Computed values

formula	space group	system	functional	remark	result	experimental value
Sn5Ga2La5	C2/m	-	DFT-r2SCAN	-	La 5d PDOS per atom integrated over occupied states 2.1; barycentre of the filled part of the La 5d band referenced to the Fermi energy -1.82 eV; La 4f PDOS per atom integrated over occupied states 0.1; barycentre of the filled part of the La 4f band referenced to the Fermi energy -1.31 eV; Ga 4s PDOS per atom integrated over occupied states 1.1; barycentre of the filled part of the Ga 4s band referenced to the Fermi energy -6.77 eV	-
C12H22CaO14	C2	-	r2SCAN and r2SCAN+rVV10	signs depend on the cell's orientation	electro-optic coefficient r63 -0.03 pm/V; electro-optic coefficient r12 0.02 pm/V	-
Hf2Cr3Fe	R-3m	-	MACE-MPA-0 (machine-learned potential)	-	isotropic shear modulus μ (Hill approximation) 70.25 GPa; Hill-averaged Young's modulus 186.5 GPa; C11 257.5 GPa; C12 136.4 GPa; C13 123.7 GPa; C33 344.4 GPa	-
ThNa2KF8	I-4m2	-	DFT-r2SCAN	-	6d-projected local density of states at the Fermi level per eV per thorium atom 0.005; 5f-projected local density of states at the Fermi level per eV per thorium atom 0.014; 2p-projected local density of states at the Fermi level per eV per fluorine atom 0.91	-
Ni8Mg	I4/mmm	-	DFT-r2SCAN	-	ρλ along the worst axis 8.96 ×10⁻¹⁶ Ω m²; degree of spin polarization of the current 64 %	-
tetragonal scheelite VBiO4	I41/a	Cl_O, growth conditions giving the lowest defect formation energy	r2SCAN with HSE06 band edges	further charges may be stable	energy of defect formation with the Fermi level at the gap centre 1.08 eV	-
A-La2O3	-	v_La	DFT-HSE06	the host may rearrange around v_La(0); the host may rearrange around v_La(-1)	(0/-1) charge transition level above the VBM 1.08 eV; (0/-1) charge transition level below the CBM 4.23 eV	-
Si27.7Al8.8O53.4N10.2 glass	-	-	DFT-r2SCAN	a learned potential made the glass	DC dielectric constant 5.494	-
SrC4O4·3H2O	P-1	-	r2SCAN+rVV10	-	Vzz(Sr) -2.07 ×10²¹ V/m²; strontium electric field gradient (EFG) asymmetry parameter 0.80; magnitude of e²qQ/h at the Sr site 15.3 MHz; highest ν_NQR(Sr) 2.41 MHz	-
SnIn7Pt4Rh2	Pm	-	DFT-r2SCAN	-	density of states within about 0.4 eV of the Fermi energy 0.466 states/eV per atom	-
ScMn3Bi4O12	C2	-	r2SCAN+U	-	Nv at room temperature 5.2e+19 per cm³; VB1–VB2 splitting in the spin channel of the VBM 0.60 eV; ΔE to VB top of opposite spin 1.14 eV	-
Ta2Y2C3	C2/m	-	DFT-r2SCAN	-	formation enthalpy -0.59 eV/atom	-
PtPd2Mn2	Immm	-	DFT-r2SCAN	-	closest Mn–Pd contact distance 2.68 Å; closest Mn–Pt contact distance 2.73 Å	-
NpLa2Rb3Te6	C2/m	-	r2SCAN+rVV10	-	Rb 4p PDOS per atom integrated over occupied states 6.0; Rb 4p-band center vs. VBM (occupied states) -11.38 eV; La 5d PDOS per atom integrated over occupied states 1.8; La 4f PDOS per atom integrated over occupied states 0.2; La 4f-band center vs. VBM (occupied states) -1.34 eV; Np 6d PDOS per atom integrated over occupied states 1.9	-
Ge	P21	-	DFT-r2SCAN	-	bulk modulus 64 GPa	Ge (diamond, Fd-3m): bulk modulus = 75 GPa (single crystal, adiabatic)
Bi2SrO4	R-3m	uniaxial [11-20] strain of +3%	PBEsol+D3(BJ)	-	volume 18.7 Å³/atom	-